In experiments on Ge (Fd-3m), the zone-centre LO phonon is 300 cm⁻¹ (diamond, degenerate with TO). α-Ge was studied in revPBE+D3 (remark: the same as without the splitting, since it has no polar mode), where its highest phonon at Γ with LO-TO splitting equals 292 cm⁻¹. monoclinic MnCoNiLi3O6 in C2 was studied in HSEsol, where its highest phonon at Γ with LO-TO splitting equals 730 cm⁻¹.